TiB2(0001) deposited on Cs2GeF6(111), coincidence cell 3 / r2SCAN+rVV10 / shortest distance across: 3.26 Å / interface dipole: 0.610 eV